Pb$_3$Ge (C2/m) | SevenNet-0 (machine-learned potential) | cell volume V: 469.6 Å³ | number of formula units Z: 4 | volume per atom: 29.35 Å³
Cd$_6$SSe$_2$Te$_3$ (Pm) | MACE-MPA-0 (machine-learned potential) | unit-cell volume (Z = 1): 390.2 Å³ | volume per atom: 32.51 Å³
ZrCo$_2$Si$_2$ (Fmmm) | TM | cell volume V: 263.6 Å³ | number of formula units Z: 4
Pb$_3$Pd$_8$Si (P-6m2) | r2SCAN meta-GGA | cell volume (12 atoms): 208.0 Å³
BiSrNa (F-43m) | DFT (PBE) | volume of the conventional unit cell (12 atoms): 474.6 Å³ | volume per atom: 39.55 Å³
La2Sc2Ge2C (I4/mmm) | r2SCAN meta-GGA | volume of the conventional unit cell: 323.4 Å³ | number of formula units Z: 2
NbWSSe$_3$ (C2/m) | r2SCAN+D3(BJ) | cell volume (24 atoms): 495.7 Å³
Na2Mn2As2O7(AsO4) (C2) | r2SCAN+U | unit-cell volume: 495.4 Å³ | number of formula units Z: 2